Computed values

compound & symmetry & system & functional & density of states N(E) averaged over approximately E_F ± 0.4 eV [states/eV per atom] \\
\hline
ZrPS & C2/m & Te on the S site (Te_S), 1 in 10 & rMS-RPBEl & 0.193 \\